Calculated properties

[r2SCAN] Sr₃Hg₂H₄ (space group I4/mmm, No. 139): spectral width of the transparent region above the lowest plasmon frequency = 0.00 eV, bandwidth of hyperbolic dispersion = 0.00 eV, chroma √(a*² + b*²) = 9, perceptual lightness L* = 70, colour coordinate a* = 7, CIE 1976 colour parameter b* = 6
[LDA] CuSiAsS (space group R3m) (remark: doubtful: the gap is so narrow that the bands may be inverted): electron band mass = 0.23 m_e
[r2SCAN+rVV10] BaMgGeS₄ (space group P2₁/m, No. 11): ΔE_hull = 84 meV atom⁻¹, cohesive energy of the solid = 4.29 eV per atom, D_calc = 3.57 g/cm3
[MACE-MPA-0 (machine-learned potential)] Ir₄Co (space group R-3m, No. 166): bulk modulus = 360 GPa
[HSE06] ordered Cd₀.₂₅Zn₀.₇₅Se (space group P-4m2, No. 115): a = 4.096 Å, lattice parameter c = 11.69 Å, D_calc = 5.285 g/cm3, nearest-neighbor distance averaged over all atoms = 2.497 Å, minimum distance from Se to its nearest neighbors = 2.476 Å, distance from selenium to the furthest atom in its first coordination sphere = 2.635 Å
[r2SCAN] K₂ReF₈ (space group Pnma, No. 62): Bader volume averaged over K sites = 18.9 Å³, Bader volume averaged over Re sites = 8.4 Å³, Bader volume averaged over F sites = 13.7 Å³
[r2SCAN] Dy₂AuAl₆Si₄ (space group R-3m, No. 166): R at λ = 450 nm = 48 %, R at λ = 550 nm = 49 %, R at λ = 633 nm = 51 %, R at λ = 650 nm = 51 %
[r2SCAN] Ba₂BiAlO₆ (space group Fm-3m, No. 225): mean phonon frequency ⟨ω⟩ for Ba atoms = 119 cm-1, mean phonon frequency ⟨ω⟩ for Bi atoms = 168 cm-1, mean phonon frequency ⟨ω⟩ for Al atoms = 322 cm-1, mean phonon frequency ⟨ω⟩ for O atoms = 360 cm-1
[r2SCAN] IrPdAl₂ (space group Fm-3m, No. 225): wavelength at the reflectance minimum = 470 nm, dip reflectance = 31 %
[r2SCAN] Sc₂Rh₅InB₂ (space group P4/mbm, No. 127): imaginary dielectric function ε2 (interband only) at 3 eV = 14, imaginary dielectric function ε2 (interband only) at 5 eV = 11
[r2SCAN] RbAmO₂ (space group P6₃/mmc, No. 194): magnetisation μ0M = 0.95 T, spin polarisation P(EF) = 100 %
[r2SCAN] Cs₂KGaF₆ (space group Fm-3m, No. 225): electron band mass = 0.49 m_e
[r2SCAN] Co3C (space group Pnma), at 300 K: cubic anharmonic force as a percentage of the harmonic force at classical thermal displacements = 21, percentage contribution of four-phonon processes to the scattering of heat-carrying phonons = 13, coherences' conductivity κC as a percentage of total lattice thermal conductivity = 10
[r2SCAN+U+rVV10] MnFeCl₅ (space group C2/c, No. 15): hole effective mass at 2° from the c axis = 0.55 m_e, mh at 2° to the (100) plane normal = 1.4 m_e, b-axis hole effective mass = 4.5 m_e
[r2SCAN] V₄Ir₂CN (space group P-3m1, No. 164): intraband plasma frequency = 4.79 eV, rms Fermi velocity ⟨v_F²⟩^(1/2) = 4.37 ×10⁵ m/s, product of electrical resistivity ρ and carrier mean free path λ = 9.95 ×10⁻¹⁶ Ω m², lowest Drude plasma frequency = 3.47 eV, largest intraband plasma frequency = 5.33 eV, ρλ product along the best axis = 8.16 ×10⁻¹⁶ Ω m²
[MACE-MPA-0 (machine-learned potential)] Ti₃Cu₄ (space group I4/mmm, No. 139), -1% uniaxial deformation along [001]: strain energy per atom = 0.618 meV atom⁻¹, uniaxial stress (tension positive) = -1.450 GPa